Computed values

r2SCAN predicts that Li2La2Rh4B (I4/mmm, no. 139) has a magnitude of the La quadrupole coupling constant of 5.68 MHz, a highest La NQR frequency of 1.22 MHz, a principal EFG component Vzz at the Rh site of -9.33 ×10²¹ V/m², a ηQ(Rh) of 0.86, a principal EFG component Vzz at the B site of 1.84 ×10²¹ V/m² and a ηQ(B) of 0.00.
r2SCAN predicts that Y4Ge2N (I4/mmm, no. 139) has a B0 of 89 GPa.
PBEsol gives TiV4W (F-43m, no. 216) ((001) biaxial strain, ε = +1%) a lowest ω_opt(Γ) (< 0 if imaginary) of 153.5 1/cm.
r2SCAN predicts that ScHfGa2 (Amm2, no. 38) has a formation energy from the elements of -0.62 eV/atom.
r2SCAN predicts that Fr3Hg2F7 (I4/mmm, no. 139) has a mean atomic volume of 21.7 Å3/atom.
HSE06 predicts that the (100) surface of Mg2AsN3 (Cmc21) (ending in Mg over N, from the bulk band edges) has a conduction band minimum below the vacuum level of 1.02 eV.
r2SCAN predicts that the (100) MnGaSe3 surface (Pnma, no. 62) (terminated by Se over Se and Mn) has a displacement of surface selenium atoms away from the middle of the slab of 0.08 angstrom.
r2SCAN gives CoCrB metallic glass (atomic ratio Co:Cr:B = 52:20:28) (remark: a learned potential made the glass) a specific heat capacity in the harmonic approximation at 100 K of 0.218 J/(g K), a specific heat capacity in the harmonic approximation at 150 K of 0.325 J/(g K), a specific heat capacity in the harmonic approximation at 200 K of 0.394 J/(g K), a specific heat capacity in the harmonic approximation at 250 K of 0.439 J/(g K), a specific heat capacity in the harmonic approximation at 300 K of 0.469 J/(g K) and a specific heat capacity in the harmonic approximation at 400 K of 0.506 J/(g K).
v2-sregTM predicts that a Sc dopant on a Ta site (ScTa) (next to 7 Mo and 1 W) in Ta6WMo5 (Immm, no. 71) (Sc doping level: 16.7%) has an average DOS within approximately ±0.4 eV of the Fermi level of 1.000 states/eV per atom.
the RPA on the volume (on r²SCAN's orbitals) gives AlZrTaO6 (P4_2nm, no. 102) a V0 (RPA) of 11.13 Å3/atom.
r2SCAN predicts that Cu4GaSn (Cmcm, no. 63) has a resistivity–mean free path product along the worst axis of 15.8 ×10⁻¹⁶ Ω m².
HSE06 gives the Na–S complex (NaZn–SO) in wurtzite zinc monoxide a total spin moment for q = +3 of 0 μB, a total spin moment for q = +1 of 0 μB and a total spin moment for q = -1 of 0 μB.